{"formula": "I2 S1 Sb2 Se1", "sg": "Pmc2₁", "xc": "SevenNet-0+D3(BJ) (machine-learned potential)", "unit-cell volume (12 atoms) [Å³]": 361.2}
{"formula": "niobium titanium cobalt silicide (NbTiCoSi₂)", "sg": "I4̄m2", "xc": "PBE", "cell volume [Å³]": 146.0, "number of atoms in the cell": 10}
{"formula": "C4Si", "sg": "R-3m", "xc": "non-SCC DFTB+LJ (tight binding)", "cell volume (hexagonal axes) [Å³]": 245.5, "number of formula units Z": 6}
{"formula": "cobalt nickel silicide (CoNiSi₄)", "sg": "P4/mmm", "xc": "LDA", "unit cell volume (Z = 1) [Å³]": 74.19}
{"formula": "manganese nickel zinc antimonide (Mn₂NiZnSb)", "sg": "P6̄m2", "xc": "r2SCAN", "unit cell volume [Å³]": 81.00, "number of formula units Z": 1}
{"formula": "Rb2TeS2", "sg": "Cmc21", "xc": "r2SCAN+rVV10", "unit cell volume (20 atoms) [Å³]": 633.6}
{"formula": "La2IrGe3", "sg": "Fmmm", "xc": "r2SCAN", "volume of the conventional unit cell [Å³]": 1105, "number of atoms in the cell": 48}
{"formula": "Al3 Ba1 H3 Ra2 Si3", "sg": "R3", "xc": "PBEsol", "conventional cell volume (hexagonal axes) [Å³]": 764.6, "number of atoms in the cell": 36}
{"formula": "zinc-blende InAs", "sg": "F-43m", "xc": "PBE", "unit-cell volume [Å³]": 236.9, "number of formula units Z": 4}
{"formula": "HfMoSi", "sg": "F-43m", "xc": "PBE", "cell volume [Å³]": 233.0, "number of atoms in the cell": 12}
{"formula": "F1 N31 Si15 Tc1", "sg": "R3", "xc": "r2SCAN", "cell volume V (hexagonal axes, Z = 3) [Å³]": 1084}
{"formula": "intermetallic CoNi₂", "sg": "I4/mmm", "xc": "SevenNet-0 (machine-learned potential)", "conventional cell volume (6 atoms) [Å³]": 65.34}
{"formula": "BiSbSe3", "sg": "Cc", "xc": "LDA", "volume of the conventional unit cell [Å³]": 531.0, "number of formula units Z": 4}
{"formula": "Cu2Ni3Sn2", "sg": "Cm", "xc": "HSE06", "cell volume V [Å³]": 213.5, "number of formula units Z": 2}
{"formula": "LaIr2", "sg": "Fd-3m", "xc": "r2SCAN", "unit cell volume [Å³]": 457.0, "number of formula units Z": 8}
{"formula": "calcium ruthenium iridium boride (Ca₂Ru₃Ir₂B₄)", "sg": "Fmmm", "xc": "r2SCAN", "cell volume V (Z = 4) [Å³]": 607.6}